r2SCAN+rVV10 predicts that BiTaTi [P4/nmm, #129] has a states at Fermi level with spin-orbit coupling of 0.83 per eV per atom. r2SCAN+rVV10 predicts that Ag₂Pd₃Te₈ [C2/m, #12] has a states at Fermi level with spin-orbit coupling of 0.45 per eV per atom. r²SCAN gives ZrPdAuAl [P63mc] a states at Fermi level with spin-orbit coupling of 0.62 per eV per atom. r²SCAN predicts that Co2SbAs [Pmmn] has a states at Fermi level with spin-orbit coupling of 0.51 per eV per atom. r2SCAN+rVV10 predicts that Ta3WTe2S6 [Imm2] has a states at Fermi level with spin-orbit coupling of 0.47 per eV per atom. r²SCAN predicts that La₃Rh₃Sn [Cmcm, #63] has a states at Fermi level with spin-orbit coupling of 0.84 per eV per atom. r²SCAN gives Sc5CoIr4 [P4/mmm] a states at Fermi level with spin-orbit coupling of 0.23 per eV per atom and a cohesive energy with spin-orbit coupling of 5.98 eV/atom. r²SCAN predicts that Ga₂Mg₃PtY₃ [P6̄2m, #189] has a states at Fermi level with spin-orbit coupling of 0.56 per eV per atom.